Calculated properties

1. SnGeS3 [P21/c, No. 14], gap: HSE06, wavelength: 532, pitch: 239, height: 266: an index that was given by hand (remark: with an index that was given by hand) flat-lens zone efficiency η under 532 nm illumination 77.8 %, Re(ñ) of the film at 532 nm 2.98, imaginary part of the film's refractive index at 532 nm 0.00
2. Sc4In2O9 [P-3c1, No. 165]: Meep, on r2SCAN with the gap of HSE06 flat-lens zone efficiency η under 532 nm illumination 28 %